DFT results

DFT (LDA) predicts that SnGeTe2 (space group P4/mmm) has a unit-cell volume of 112.2 Å³, a number of formula units Z of 1 and a volume per atom of 28.06 Å³.
DFT-r2SCAN gives Sm3GaC (space group Pm-3m) a volume of the unit cell (Z = 1) of 123.7 Å³ and a volume per atom of 24.73 Å³.
rev-vdW-DF2 predicts that Bi3SbS2Te4 (space group Cm) has a conventional cell volume (Z = 2) of 625.7 Å³.
DFT-HSE06 gives TaAg (space group C2/m) a unit cell volume (4 atoms) of 69.53 Å³ and a volume per atom of 17.38 Å³.
DFT-r2SCAN predicts that CrNb12O10 (space group I4mm) has a cell volume V (Z = 2) of 589.7 Å³.
r2SCAN0 gives AlB2-type MnB2 (space group P6/mmm) a unit cell volume of 25.38 Å³ and a number of atoms in the cell of 3.
DFT-r2SCAN gives Zr4Pt4SnGeSi2 (space group Pm) a volume of the unit cell of 237.6 Å³ and a number of atoms in the cell of 12.
DFT-PBEsol gives ScNi (space group Pm-3m) a volume of the conventional unit cell (2 atoms) of 30.48 Å³.
HSEsol predicts that Y3Cu2Au (space group P4/mmm) has a unit cell volume (Z = 1) of 127.6 Å³ and a volume per atom of 21.27 Å³.
MS2 gives wurtzite MgTe (space group P63mc) a unit cell volume of 134.9 Å³ and a number of atoms in the cell of 4.
DFT-r2SCAN gives Ba5Au3 (space group C2/m) a unit cell volume (Z = 4) of 1255 Å³ and a volume per atom of 39.23 Å³.
DFT-r2SCAN gives Mg3NiO4 (space group Pm-3m) a cell volume of 73.44 Å³, a number of formula units Z of 1 and a volume per atom of 9.180 Å³.